Simulation summary

Task: estimate the r2SCAN result for ecandrewsite (O3TiZn) (ε_biax = +3% in the (0001) plane) (remark: doubtful).
Answer: reciprocal of the direction-averaged inverse hole effective mass 1.721 m_0